SrMnCrO4 (P21/m) | r²SCAN | cell volume (Z = 2): 178.5 Å³